With DFT-PBEsol, we obtain for MgLiKSe2 (I-4m2, #119) a wavenumber of the lowest-lying optical phonon at the Brillouin zone centre (negative if imaginary) of 61.49 cm^-1, a mean electronic dielectric constant ε∞ of 4.361, an isotropically averaged refractive index n(λ → ∞) of 2.088 and a birefringence Δn (ne − no) of -0.074. Calculations on neutral Nb_Zr in Ru2NbZr (P4/mmm, #123) (32-atom host supercell) with DFT-PBEsol yield a near-Fermi-level density of states (DOS, window half-width ≈ 0.4 eV) of 0.860 states/eV per atom. Calculations on ZnCa4Te4S (Immm, #71) with PET-MAD-S 1.6 (machine-learned potential) yield a polycrystalline shear modulus in the Voigt-Reuss-Hill approximation of 19.64 GPa, an E_Hill of 51.32 GPa, a Poisson's ratio (Voigt–Reuss–Hill average) of 0.307, a longitudinal sound velocity vl (polycrystalline) of 4.013 km/s, a polycrystalline shear wave velocity of 2.118 km/s and a θD from elastic constants of 229.1 K. With r2SCAN+rVV10 with HSE06 band edges, we obtain for S_F in C15H13F (Cc, #9) (host decomposition products as atomic reservoirs) a formation energy with the Fermi level at midgap of 0.54 eV. Calculations on hole carriers in AuSrBaSb (F-43m, #216) with HSE06 + SOC yield a (PF/τ)_max (300 K) of 24 ×10¹⁰ W/(m K² s), a (PF/τ)_max (600 K) of 75 ×10¹⁰ W/(m K² s) and a (PF/τ)_max (900 K) of 120 ×10¹⁰ W/(m K² s). With r2SCAN+rVV10, we obtain for InScSb2Te6 (R3m, #160) a calculated bandgap of 0.00 eV. Calculations on a-S19Sb49Te32 with r2SCAN+rVV10 (remark: a learned potential made the glass; this method failed its lab check; its conductivities tend to be low) yield a κAF(100 K) of 0.149 W/m·K, a κAF(150 K) of 0.157 W/m·K, a κAF(200 K) of 0.160 W/m·K, a κAF(250 K) of 0.161 W/m·K, a κAF(400 K) of 0.163 W/m·K and a κAF(500 K) of 0.163 W/m·K. With DFT-HSE06, we obtain for VS2Br2 (C2/m) a calculated smallest direct gap of 2.59 eV. Calculations on YRe4Si2 (P42/mnm) with DFT-r2SCAN yield a mean atomic volume of 16.0 Å³ per atom. Calculations on SnGaTi4C2 (P-6m2, #187) with DFT-r2SCAN (remark: metallic, and in good metals electrons carry most of the heat) yield a ratio of bulk modulus to shear modulus of 1.33, a longitudinal speed of sound of 7.12 km/s, a shear sound velocity of 4.36 km/s, a Debye sound velocity vD of 4.82 km/s, a Debye temperature θD of 592 K and a κL,min of 1.5 W/m·K. Calculations on CdO (cadmium(II) oxide) (F-43m, #216) (temperature: 300) with Boltzmann equation in PET-MAD, on a structure that the potential relaxed and DFT didn't yield a coherence (tunnelling) conductivity normalised to total κL at 300 K (BTE, MLIP force constants) of 1.86 %, a four-phonon scattering rate normalized to the total rate for heat-carrying phonons at 300 K (BTE with MLP force constants) of 18.9 %, a cutoff MFP giving half of the total lattice thermal conductivity at 300 K by the BTE with a machine-learned force field of 29.4 nm, a κph(300 K) along a from Boltzmann transport with a machine-learned force field of 14.45 W/m·K, a lattice thermal conductivity along the b axis at 300 K from the Boltzmann transport equation with a machine-learning potential of 14.45 W/m·K and a c-axis lattice thermal conductivity at 300 K from the Boltzmann transport equation with a machine-learned potential of 14.45 W/m·K. With DFT-r2SCAN, we obtain for Y6SiS4 (Cmcm) a total magnetic moment per atom of 0.07 Bohr magnetons per atom. Calculations on Zr5S4 (I4/m, #87) with DFT-r2SCAN yield an intraband plasma frequency of 2.30 eV, a Fermi velocity vF (rms) of 2.37 ×10⁵ m/s, a figure of merit ρ0λ of 24.7 ×10⁻¹⁶ Ω m², a minimum unscreened plasma frequency of 2.24 eV, a maximum plasma frequency of 2.34 eV and a product of resistivity and electron mean free path along the most favourable axis of 24.2 ×10⁻¹⁶ Ω m². Calculations on half-Heusler SnRhTa (at a temperature of 300 K) with DFT-r2SCAN yield a phonon frequency at which cumulative κ_lat reaches 50% of the total of 71 cm^-1 and a phonon frequency at which cumulative κ_lat reaches 90% of the total of 151 cm^-1. With DFT-r2SCAN, we obtain for Zn2P3Cl (C2/c, #15) a 3d-projected electron count per Zn site in the occupied bands of 10, a Zn 3d-band center vs. VBM (occupied states) of -6.67 eV, a 3p-projected electron count per P site in the occupied bands of 3.8, a P 3p-band center vs. VBM (occupied states) of -3.45 eV, a 3p-projected electron count per Cl site in the occupied bands of 5.7 and a Cl 3p-band center vs. VBM (occupied states) of -3.33 eV. Calculations on MnRbP3O9 (R3, #146) with r2SCAN+U yield an energy above the convex hull of 0.0 meV atom⁻¹ and a density of 2.74 g/cc. Calculations on tetragonal SnF4(001) covered by orthorhombic Ru5Si3(010) with r2SCAN+rVV10 (remark: this method failed a lab check: work of separation) yield an interface separation energy of 0.915 J/m2. With DFT-r2SCAN, we obtain for CaPdIn2 (Cmcm) a stiffness coefficient c44 of 31.5 GPa, a stiffness coefficient c55 of 52.7 GPa and a stiffness coefficient c66 of 24.8 GPa. With r2SCAN+rVV10, we obtain for GaInK2Br4 (P2/m, #10) an energy above the convex hull of 103 meV atom⁻¹, a cohesion energy of 2.94 eV atom⁻¹ and a density of 3.55 g/cc. Calculations on HfNiPd (Amm2) with DFT-r2SCAN yield an interband part of Im ε(ω) at a photon energy of 3 eV of 15 and an interband part of Im ε(ω) at a photon energy of 5 eV of 12. Calculations on SnO5S (C2/c, #15) with DFT-r2SCAN yield a cv at 298 K of 0.494 J/g·K. Calculations on C10H13BrO4S (P-1, #2) with r2SCAN+rVV10 yield an electric field gradient (EFG) Vzz at sulfur nuclei of -1.34 ×10²¹ V/m², an EFG asymmetry parameter η at the S site of 0.96, an absolute value of the nuclear quadrupole coupling constant of sulfur of 2.24 MHz, a maximum sulfur nuclear quadrupole resonance (NQR) frequency of 1.28 MHz, an electric field gradient (EFG) Vzz at bromine nuclei of 76.5 ×10²¹ V/m² and an EFG asymmetry parameter η at the Br site of 0.04. With r2SCAN + SOC, we obtain for PdSrP2O7 (Imma, #74) (remark: The undoped crystal's own electrons and holes change the coefficient by 10 μV/K or more up to 10¹⁹ per cm³ at 900 K, and the second set's often at heavier doping and lower temperature too. Those values hang on the gap, and on giving electrons and holes the same relaxation time. r2SCAN usually makes a gap too narrow. HSE06 gives these bands a gap of 2.55 eV) an intrinsic carrier density at 600 K of 1.1e+17 cm⁻³ and an intrinsic carrier density at 900 K of 3.2e+18 cm⁻³. With r2SCAN+U, we obtain for Ni2Y2O7 (Fd-3m, #227) a DOS effective mass md* of the conduction band of 1.7 m_e, an effective density of states in the conduction band at 300 K of 5.5e+19 cm⁻³, an energy separation to the next conduction band of 0.00 eV, an effective mass of holes of 1.9 m_e, a hole DOS mass mdh of 5.6 m_e and an effective density of states for holes at T = 300 K of 3.3e+20 cm⁻³.